Calculated properties

CsVP$_2$S$_7$ (space group C2), at 300 kelvin; DFT (r2SCAN); lattice thermal conductivity within one 100 nm grain (a) 1.0 W/(m K); lattice thermal conductivity within one 100 nm grain (b) 0.61 W/(m K); lattice thermal conductivity within one 100 nm grain (c) 0.21 W/(m K)
WMoTe$_3$Se (space group P$\bar{6}$m2), at 600 kelvin; r2SCAN+rVV10; lattice thermal conductivity within one 100 nm grain (a) 9.1 W/(m K); lattice thermal conductivity within one 100 nm grain (b) 9.1 W/(m K); lattice thermal conductivity within one 100 nm grain (c) 0.29 W/(m K)
olivine-type NaTmGeO$_4$, at 300 kelvin; DFT (r2SCAN); lattice thermal conductivity within one 100 nm grain (a) 2.7 W/(m K); lattice thermal conductivity within one 100 nm grain (b) 4.3 W/(m K); lattice thermal conductivity within one 100 nm grain (c) 3.0 W/(m K)
CrUO$_4$ (space group Pbcn), at 300 kelvin; r2SCAN+U; lattice thermal conductivity within one 100 nm grain (a) 7.9 W/(m K); lattice thermal conductivity within one 100 nm grain (b) 3.9 W/(m K); lattice thermal conductivity within one 100 nm grain (c) 7.2 W/(m K)
Sc$_3$O$_2$F$_5$ (space group Pnma), at 600 kelvin; DFT (r2SCAN); lattice thermal conductivity within one 100 nm grain (a) 3.3 W/(m K); lattice thermal conductivity within one 100 nm grain (b) 2.0 W/(m K); lattice thermal conductivity within one 100 nm grain (c) 2.4 W/(m K)
fergusonite ErNbO4, absolute temperature 300 K; DFT (r2SCAN); lattice thermal conductivity within one 100 nm grain (a) 4.0 W/(m K); lattice thermal conductivity within one 100 nm grain (b) 3.1 W/(m K); lattice thermal conductivity within one 100 nm grain (c) 4.1 W/(m K)
Cs$_3$Tb$_2$Br$_9$ (space group R$\bar{3}$c), at 300 kelvin; r2SCAN+rVV10; lattice thermal conductivity within one 100 nm grain (a) 0.25 W/(m K); lattice thermal conductivity within one 100 nm grain (b) 0.25 W/(m K); lattice thermal conductivity within one 100 nm grain (c) 0.31 W/(m K)
NdHO (space group P4/nmm), at 300 K; DFT (r2SCAN); lattice thermal conductivity within one 100 nm grain (a) 7.1 W/(m K); lattice thermal conductivity within one 100 nm grain (b) 7.1 W/(m K); lattice thermal conductivity within one 100 nm grain (c) 5.8 W/(m K)